compound	case	functional	migration barrier for 3D percolation [eV]
anatase TiO2	interstitial silver (Ag_i) diffusion, doubly positive, unpaired electrons: 1	r²SCAN	0.98